{"compound": "TlGa3Al4I16", "space_group": "P1", "method": "r2SCAN", "mass density [g/cm3]": 3.95, "energy relative to competing phases [meV/atom]": -1, "cohesion energy [eV per atom]": 2.57}
{"compound": "LaCuAs2", "space_group": "P4/nmm", "method": "r2SCAN", "mass density [g/cm3]": 7.00, "energy relative to competing phases [meV/atom]": 6, "cohesion energy [eV per atom]": 4.38, "N(EF) [per eV per atom]": 0.23}
{"compound": "LiZnPS4", "space_group": "I-4", "method": "r2SCAN", "mass density [g/cm3]": 2.73, "cohesion energy [eV per atom]": 3.38}
{"compound": "δ-TaN", "space_group": "Fm-3m", "expt.": "density = 15.6 g/cm³ (δ, fcc); TaN (hexagonal, P-62m): cohesive energy = 7.8 eV per atom (atomization enthalpy at 298 K, thermochemical cycle)", "method": "r2SCAN", "mass density [g/cm3]": 15.24, "energy relative to competing phases [meV/atom]": 395, "cohesion energy [eV per atom]": 7.30, "N(EF) [per eV per atom]": 0.36}
{"compound": "Sr2ZnGa3", "space_group": "Cm", "method": "PBEsol", "mass density [g/cm3]": 5.497, "mean nearest-neighbor separation [angstrom]": 2.824, "a [angstrom]": 10.86, "lattice parameter b [angstrom]": 4.592, "c lattice constant [angstrom]": 7.638, "conventional unit-cell parameter β [degrees]": 134.5}
{"compound": "Ti3Nb2Mn6Sn", "space_group": "P-3m1", "method": "r2SCAN", "mass density [g/cm3]": 6.90, "cohesion energy [eV per atom]": 4.22, "N(EF) [per eV per atom]": 0.78}
{"compound": "BiAlS3", "space_group": "Pm", "method": "r²SCAN+rVV10", "mass density [g/cm3]": 4.66, "energy relative to competing phases [meV/atom]": 26, "cohesion energy [eV per atom]": 3.93}
{"compound": "SnVO4", "space_group": "Cmmm", "method": "r²SCAN+U", "mass density [g/cm3]": 5.91, "energy relative to competing phases [meV/atom]": 27}
{"compound": "NiPtS2", "space_group": "P4/mbm", "method": "r²SCAN+rVV10", "mass density [g/cm3]": 8.20, "energy relative to competing phases [meV/atom]": 109, "cohesion energy [eV per atom]": 4.70}
{"compound": "RbPt4O8", "space_group": "R-3m", "method": "HSE06", "mass density [g/cm3]": 7.26, "energy relative to competing phases [meV/atom]": 66}
{"compound": "Si0.93Ti0.07O1.26N0.49 glass", "method": "a learned potential", "ρ [g/cm3]": 2.559, "number density [atoms/nm³]": 75.035, "average coordination number of the cations": 4.030}
{"compound": "Au2B2SeS3", "space_group": "C2", "method": "r2SCAN", "mass density [g/cm3]": 7.33}
{"compound": "Pt2TiGe", "space_group": "Imm2", "system": "without spin polarization", "method": "r2SCAN", "mass density [g/cm3]": 12.52, "cohesion energy [eV per atom]": 5.71, "N(EF) [per eV per atom]": 0.446}
{"compound": "Si0.72Ca0.17Mg0.11O0.54N0.78 glass", "method": "r²SCAN+rVV10", "remark": "a learned potential made the glass", "ρ [g/cm3]": 2.89}
{"compound": "FeIr2Co", "space_group": "P4/mmm", "method": "PBEsol", "mass density [g/cm3]": 16.82, "mean nearest-neighbor separation [angstrom]": 2.574, "a [angstrom]": 3.724, "c lattice constant [angstrom]": 3.554, "Fe–neighbour distance averaged over the 12 closest atoms [angstrom]": 2.594}
{"compound": "Hf6Rh7Al16", "space_group": "Fm-3m", "method": "PBEsol", "mass density [g/cm3]": 8.16, "energy relative to competing phases [meV/atom]": -31, "N(EF) [per eV per atom]": 0.57}
{"compound": "Ti4InN", "space_group": "Cmcm", "method": "r2SCAN", "mass density [g/cm3]": 5.81}
{"compound": "Fe3Ni5Al", "space_group": "Cmmm", "method": "r2SCAN", "mass density [g/cm3]": 8.02, "energy relative to competing phases [meV/atom]": 43, "cohesion energy [eV per atom]": 4.74, "N(EF) [per eV per atom]": 0.60}
{"compound": "Mn2VI6", "space_group": "Pnnm", "method": "r²SCAN+U+rVV10", "mass density [g/cm3]": 5.17, "energy relative to competing phases [meV/atom]": 68}
{"compound": "VSn2TaTe7Se", "space_group": "Pm", "method": "r²SCAN+D3(BJ)", "mass density [g/cm3]": 6.858, "mean nearest-neighbor separation [angstrom]": 2.718, "a [angstrom]": 7.261, "lattice parameter b [angstrom]": 3.766, "c lattice constant [angstrom]": 12.77, "conventional unit-cell parameter β [degrees]": 92.09}
{"compound": "Ba3Ho2O5Cl2", "space_group": "I4/mmm", "method": "r2SCAN", "mass density [g/cm3]": 6.15, "energy relative to competing phases [meV/atom]": -4}
{"compound": "Ca2IrB", "space_group": "R3m", "method": "r²SCAN+rVV10", "mass density [g/cm3]": 5.26, "energy relative to competing phases [meV/atom]": 36, "cohesion energy [eV per atom]": 5.00, "N(EF) [per eV per atom]": 0.55}
{"compound": "AgAu6Sc7O14", "space_group": "R-3", "method": "r2SCAN", "mass density [g/cm3]": 7.86, "energy relative to competing phases [meV/atom]": 10, "cohesion energy [eV per atom]": 5.69}
{"compound": "SrS3", "space_group": "Pc", "method": "r2SCAN", "mass density [g/cm3]": 3.03, "energy relative to competing phases [meV/atom]": 30, "cohesion energy [eV per atom]": 3.87}